Calculated properties

[r2SCAN+U] V5P6O22 (P2_1/c): per-atom electron population of the occupied V(3d) states = 3.1, occupied V 3d band center relative to the Fermi level = -2.88 eV, per-atom electron population of the occupied P(3p) states = 1.0, occupied P 3p band center relative to the Fermi level = -7.85 eV, per-atom electron population of the occupied O(2p) states = 4.9, occupied O 2p band center relative to the Fermi level = -5.64 eV
[r2SCAN+rVV10] BiSbP (P-1): per-atom electron population of the occupied Bi(6s) states = 1.9, occupied Bi 6s band center relative to the Fermi level = -11.19 eV, per-atom electron population of the occupied Bi(6p) states = 3.0, occupied Bi 6p band center relative to the Fermi level = -3.31 eV, per-atom electron population of the occupied Sb(5s) states = 1.8, occupied Sb 5s band center relative to the Fermi level = -9.41 eV